DFT results

cubic Cr₆AlP in Pm-3, No. 200, neutral missing Al atom (VAl), vs. pure elements, 32 atoms/cell; BEEF-vdW; E_f: 2.78 eV
K3Au3Ga in C2/m, neutral K vacancy, K-rich; r2SCAN; E_f: 1.13 eV